Calculated properties

crystal, space group, method, remark, result
Ca3Sb2Te2S4, R-3m, r²SCAN+rVV10, without LO-TO splitting, top zone-centre optical mode 317 1/cm
Ca2Ru2Ge2C, #12, r²SCAN, -, 46 component of the elastic stiffness tensor in Voigt notation 4.1 GPa
C6H7N5O4S, #2, r²SCAN+rVV10, -, mean Bader effective charge Q_B of C 0.35 e; mean Bader effective charge Q_B of H 0.35 e; mean Bader effective charge Q_B of O -1.39 e; mean Bader effective charge Q_B of N -0.60 e; mean Bader effective charge Q_B of S 4.03 e
LaIr2Zn2B, #123, MACE-MPA-0 (machine-learned potential), -, formation enthalpy -0.56 eV atom⁻¹
Er2Te4SO14, P-1, r²SCAN, -, m_e* 2.50 m0
monoclinic TlGaS2, C2/c, r²SCAN+rVV10, -, 44 component of the elastic stiffness tensor in Voigt notation 4.7 GPa; 55 component of the elastic stiffness tensor in Voigt notation 4.8 GPa; 66 component of the elastic stiffness tensor in Voigt notation 34.1 GPa; 15 component of the elastic stiffness tensor in Voigt notation -0.1 GPa; 25 component of the elastic stiffness tensor in Voigt notation -0.2 GPa; 35 component of the elastic stiffness tensor in Voigt notation -0.6 GPa
V6RuCo, #200, PET-OMat-S (machine-learned potential), -, bulk elastic modulus 211 GPa
Mg14NiAlO16, P4/mmm, r²SCAN+U, -, NN Al–O separation 1.93 angstrom; NN Mg–O separation 1.95 angstrom; NN Ni–O separation 2.08 angstrom